the interface between crystalline MoWC2 and ZrO2, with 7 interfacial O atoms per nm² was studied in r²SCAN (remark: a learned potential made the glass; this method failed its lab check), where its effective work function of the metal on the dielectric equals 4.340 eV.
Within r²SCAN, crystalline Tc on amorphous HfSiO4 (remark: a learned potential made the glass; this method failed its lab check) is found to have an effective work function of the metal on the dielectric of 4.539 eV.
Within r²SCAN, Tl3Pt on amorphous Al2O3 (remark: a learned potential made the glass; this method failed a lab check: effective work function on HfO₂) is found to have an effective work function of the metal on the dielectric of 3.855 eV.
the interface between crystalline TaZrN2 and HfO2, with 2 interfacial O atoms per nm² was studied in r²SCAN (remark: a learned potential made the glass; this method failed its lab check), where its effective work function of the metal on the dielectric equals 5.066 eV.
crystalline W3TaC4 on amorphous Al2O3 with 7 O/nm² between them was studied in r²SCAN (remark: a learned potential made the glass; this method failed its lab check), where its effective work function of the metal on the dielectric equals 4.673 eV.
Within r²SCAN, W3Fe on amorphous Al2O3 (remark: a learned potential made the glass; this method failed a lab check: effective work function on HfO₂) is found to have an effective work function of the metal on the dielectric of 4.048 eV.
largely disordered LuPt on amorphous Al2O3 with 4.5 O/nm² between them was studied in r²SCAN (remark: a learned potential made the glass; this method failed its lab check), where its effective work function of the metal on the dielectric equals 3.803 eV.
Within r²SCAN, Ru3Al on amorphous Al2O3 (remark: a learned potential made the glass; this method failed a lab check: effective work function on HfO₂) is found to have an effective work function of the metal on the dielectric of 4.399 eV.
largely disordered LuZr on amorphous HfSiO4 with 2 O/nm² between them was studied in r²SCAN (remark: a learned potential made the glass; this method failed its lab check), where its effective work function of the metal on the dielectric equals 3.590 eV.
the interface between PdZr and ZrO2 was studied in r²SCAN (remark: a learned potential made the glass; this method failed a lab check: effective work function on HfO₂), where its effective work function of the metal on the dielectric equals 3.81 eV.
the interface between NbTa and ZrO2 was studied in r²SCAN (remark: a learned potential made the glass; this method failed a lab check: effective work function on HfO₂), where its effective work function of the metal on the dielectric equals 3.84 eV.
the interface between CuSi and ZrO2 was studied in r²SCAN (remark: a learned potential made the glass; this method failed a lab check: effective work function on HfO₂), where its effective work function of the metal on the dielectric equals 4.06 eV.
Within r²SCAN, the interface between PdZr and SiO2 (remark: a learned potential made the glass) is found to have an effective work function of the metal on the dielectric of 3.827 eV and a work function Φ of the detached electrode of 3.660 eV.
the interface between largely disordered Pb3Cd and ZrO2, with 2 interfacial O atoms per nm² was studied in r²SCAN (remark: a learned potential made the glass; this method failed its lab check), where its effective work function of the metal on the dielectric equals 4.617 eV.